First-principles data

- FeNiO3 in No. 146: r2SCAN+U cell volume per atom 10 Å³/atom
- LiRu2Mn in No. 166, at 9 GPa: DFT-r2SCAN electronic DOS in a window of about ±0.4 eV centered on the Fermi energy 0.900 states/eV per atom, largest single-site spin moment (m_max) 2.172 Bohr magnetons
- cubic diamond (C), O_C-O_C associate: DFT-r2SCAN (+/2+) thermodynamic transition level above the valence band edge 0.99 eV, (0/+) thermodynamic transition level above the valence band edge 1.59 eV, (−/0) thermodynamic transition level above the valence band edge 3.58 eV, (2−/−) thermodynamic transition level above the valence band edge 4.39 eV
- WBa2O5 in No. 62, (101) surface, top layer 2 O, then Ba: DFT-r2SCAN offset of occupied surface levels above the VB edge 0.16 eV, isotropic surface stress f (tensile positive) 0.0 N/m
- GaAs0.75P0.25/In0.125Ga0.875As interface on GaAs(001): HSE06 + SOC conduction band lineup (In0.125Ga0.875As measured from GaAs0.75P0.25) -0.285 eV, valence band lineup (GaAs0.75P0.25 measured from In0.125Ga0.875As) -0.132 eV, calculated energy gap of GaAs0.75P0.25 1.506 eV, calculated energy gap of In0.125Ga0.875As 1.089 eV
- Na2MgSnTe4 in C2, (11-1) surface: r2SCAN+rVV10 surface energy per unit area 0.3 J m-2
- P in P-3m1, sheet, 1 layer: DFT (LDA) surface ionisation energy 6.3 eV
- ZnCu2V in No. 123: DFT-r2SCAN cell volume per atom 12 Å³/atom
- CdBeGeS3O in No. 1, biaxial ε∥ = +1%, (010) plane: DFT-PBEsol frequency of the lowest Γ-point optical mode (negative values denote imaginary frequencies) 83.44 cm⁻¹, ε∞ (isotropic average) 5.909, n_avg (long-wavelength limit, mean over directions) 2.431
- Pnma Cr3C(010) on P63/mmc Pt2B(0001): r2SCAN+rVV10 interfacial work of separation 5.25 J m-2, minimum atom–atom distance between film and substrate 2.53 Å, contact potential difference Φ(Cr3C) − Φ(Pt2B) -0.66 eV
- In2Ba3O5Cl2 in No. 139: DFT-r2SCAN highest polar LO phonon frequency 729 cm⁻¹
- CuBa2O3 in No. 71, biaxial ε∥ = +1.5%, (001) plane: DFT-PBEsol frequency of the lowest Γ-point optical mode (negative values denote imaginary frequencies) 86.19 cm⁻¹